Computed values

crystal; symmetry; functional; result
InZn16Zr2; R3m; DFT (r2SCAN); "In-site Vzz -10.1 ×10²¹ V/m²; η of the EFG at In 0.00; absolute value of the nuclear quadrupole coupling constant of indium 189 MHz; In NQR frequency ν_NQR (highest line) 31.5 MHz"
CdORaSe; P6_3mc; r²SCAN+rVV10; "Ra-site Vzz 28.8 ×10²¹ V/m²; η of the EFG at Ra 0.00; Cd-site Vzz -10.4 ×10²¹ V/m²; η of the EFG at Cd 0.00; O-site Vzz 6.99 ×10²¹ V/m²; η of the EFG at O 0.00"
Al4BaSe7; Pc; r²SCAN+rVV10; "Ba-site Vzz -3.93 ×10²¹ V/m²; η of the EFG at Ba 0.88; absolute value of the nuclear quadrupole coupling constant of barium 22.5 MHz; Ba NQR frequency ν_NQR (highest line) 12.6 MHz"
Fe3GaRh12; P4/mmm; DFT (r2SCAN); "Ga-site Vzz 0.21 ×10²¹ V/m²; η of the EFG at Ga 0.00; absolute value of the nuclear quadrupole coupling constant of gallium 0.861 MHz; Ga NQR frequency ν_NQR (highest line) 0.430 MHz"